formula & symmetry & theory & remark & ΔH$_f$ [eV per atom] & observed \\
\hline
CoNi$_3$Ge$_2$Si$_2$ & #38 & GGA-PBEsol & - & -0.40 & - \\
YLu$_3$Sb$_2$Se$_2$ & #8 & HSE & - & -1.54 & - \\
Rb$_2$ZrF$_6$ & #164 & vdW-DF2 & - & -3.70 & - \\
MgTlAs & #129 & PET-OMAD-S (machine-learned potential) & - & -0.31 & - \\
Ta$_2$Nb$_5$ & #166 & HSE & - & 0.00 & - \\
A15 Nb$_3$Si & - & rSCAN & doubtful: it includes the strain energy of another functional's geometry & -0.38 & - \\
LiIn2Se3I & Cm & DFT-LDA & doubtful: it includes the strain energy of another functional's geometry & -0.74 & - \\
scheelite-type SrMoO$_4$ & - & PBE+D3 & - & -2.60 & formation enthalpy -1549.3 kJ/mol (tetragonal, 298 K) \\
SnVO$_3$F & #14 & r²SCAN+rVV10 & - & -2.46 & - \\
Ti4HgGaN2 & P-6m2 & r²SCAN & - & -1.23 & - \\
Nb$_4$CrOsB$_4$ & #83 & HSE & doubtful: it includes the strain energy of another functional's geometry & -0.67 & - \\
Y$_2$Ir$_3$PtSi$_4$ & #115 & r²SCAN & - & -1.14 & - \\